First-principles data

crystal, symmetry, functional, result
CaLaIr2Zn, No. 44, DFT-r2SCAN, "number of electrons in occupied 5d states per La atom 2.4; lanthanum 5d band centre (filled states only, Fermi level at zero) -2.81 eV; number of electrons in occupied 4f states per La atom 0.2; lanthanum 4f band centre (filled states only, Fermi level at zero) -1.93 eV; number of electrons in occupied 5d states per Ir atom 8.3; iridium 5d band centre (filled states only, Fermi level at zero) -2.33 eV"
La3Ir4P4, No. 71, DFT-r2SCAN, "number of electrons in occupied 3p states per P atom 3.5; phosphorus 3p band centre (filled states only, Fermi level at zero) -4.72 eV"
TlCaBiI6, No. 149, r2SCAN+rVV10, number of electrons in occupied 6s states per Tl atom 2.0; Tl 6s-band center vs. VBM (occupied states) -3.84 eV; number of electrons in occupied 6p states per Tl atom 0.9; number of electrons in occupied 6s states per Bi atom 2.0; Bi 6s-band center vs. VBM (occupied states) -10.27 eV; number of electrons in occupied 6p states per Bi atom 2.3
PbIn2NpCl8, No. 10, r2SCAN+U, number of electrons in occupied 6d states per Np atom 2.1; number of electrons in occupied 5f states per Np atom 3.8; Np 5f-band center vs. VBM (occupied states) -2.00 eV; number of electrons in occupied 3p states per Cl atom 5.4; Cl 3p-band center vs. VBM (occupied states) -2.82 eV
ABW-type CsAlSiO4, -, DFT-r2SCAN, number of electrons in occupied 5p states per Cs atom 5.9; Cs 5p-band center vs. VBM (occupied states) -6.29 eV; number of electrons in occupied 3p states per Al atom 0.8; Al 3p-band center vs. VBM (occupied states) -3.73 eV; number of electrons in occupied 3p states per Si atom 0.9; Si 3p-band center vs. VBM (occupied states) -3.94 eV
TiTaGaC, No. 186, DFT-r2SCAN, "number of electrons in occupied 3d states per Ti atom 2.8; titanium 3d band centre (filled states only, Fermi level at zero) -2.66 eV; number of electrons in occupied 5d states per Ta atom 3.9; tantalum 5d band centre (filled states only, Fermi level at zero) -3.34 eV; number of electrons in occupied 4s states per Ga atom 1.2; gallium 4s band centre (filled states only, Fermi level at zero) -6.37 eV"
C13H20O2, No. 9, r2SCAN+rVV10, number of electrons in occupied 2p states per C atom 2.9; C 2p-band center vs. VBM (occupied states) -4.47 eV; number of electrons in occupied 1s states per H atom 0.7; H 1s-band center vs. VBM (occupied states) -4.89 eV; number of electrons in occupied 2p states per O atom 4.7; O 2p-band center vs. VBM (occupied states) -3.49 eV
Fe2CoInN, No. 123, DFT-r2SCAN, "number of electrons in occupied 5p states per In atom 2.5; indium 5p band centre (filled states only, Fermi level at zero) -4.03 eV; number of electrons in occupied 2p states per N atom 4.3; nitrogen 2p band centre (filled states only, Fermi level at zero) -6.75 eV"
Co3RuSb8, No. 10, DFT-r2SCAN, "number of electrons in occupied 5p states per Sb atom 3.3; antimony 5p band centre (filled states only, Fermi level at zero) -3.35 eV"
La2RhSi3, Fmmm, DFT-r2SCAN, "number of electrons in occupied 3p states per Si atom 2.9; silicon 3p band centre (filled states only, Fermi level at zero) -3.02 eV"
SrZn2P2, No. 164, DFT-r2SCAN, number of electrons in occupied 3d states per Zn atom 10; Zn 3d-band center vs. VBM (occupied states) -7.25 eV; number of electrons in occupied 3p states per P atom 4.8; P 3p-band center vs. VBM (occupied states) -2.68 eV
Ba2Hf3Se8, No. 12, r2SCAN+rVV10, number of electrons in occupied 5p states per Ba atom 6.0; Ba 5p-band center vs. VBM (occupied states) -12.50 eV; number of electrons in occupied 5d states per Hf atom 2.6; number of electrons in occupied 4p states per Se atom 4.8; Se 4p-band center vs. VBM (occupied states) -2.00 eV